Calculated properties

Compound & Symmetry & Case & Theory & Result \\
\hline
La3IrSn3Ge2 & P-62m & - & r²SCAN & La-site Vzz 3.00 ×10²¹ V/m²; absolute value of the nuclear quadrupole coupling constant of lanthanum 14.9 MHz; highest zero-field quadrupole resonance frequency of the La nuclei 3.20 MHz; Sn-site Vzz -13.6 ×10²¹ V/m²; asymmetry parameter of the electric field gradient at Sn 0.23 \\
ScZr2 & Cmcm & - & r²SCAN & imaginary part of the interband dielectric function at 0.5 eV 59; imaginary part of the interband dielectric function at 0.75 eV 53; imaginary part of the interband dielectric function at 1 eV 35; imaginary part of the interband dielectric function at 1.25 eV 27; imaginary part of the interband dielectric function at 1.5 eV 26; imaginary part of the interband dielectric function at 2 eV 26 \\
CaPt3Al5 & Pnma & - & r²SCAN & Ca-site Vzz -1.82 ×10²¹ V/m²; asymmetry parameter of the electric field gradient at Ca 0.19; absolute value of the nuclear quadrupole coupling constant of calcium 1.79 MHz; highest zero-field quadrupole resonance frequency of the Ca nuclei 0.383 MHz \\
SrAl & P6_3/mmc & - & r2SCAN+rVV10 & real part of the dielectric constant at a wavelength of 633 nm -3.4; optical dielectric constant (imaginary part, 633 nm) 15 \\
RbO8 & P4/mmm & - & vdW-DF3-opt1 & DOS within ~0.4 eV of EF 0.402 states/eV per atom \\
Ti5Sn2N3 & R-3m & - & r²SCAN & real part of the dielectric constant at a wavelength of 633 nm -2.8; optical dielectric constant (imaginary part, 633 nm) 19 \\
bismuth dioxide & I4_1/amd & - & r²SCAN & optical absorption per unit volume of a small spherical particle in water between 400 and 700 nm 5.8 μm²/μm³; optical absorption per unit volume of a small spherical particle in water between 700 and 1350 nm 29 μm²/μm³ \\
VPd2Cu & Fmmm & Mn substituting for V, 1 in 8 & PBEsol & substitution energy E_sub 0.22 eV \\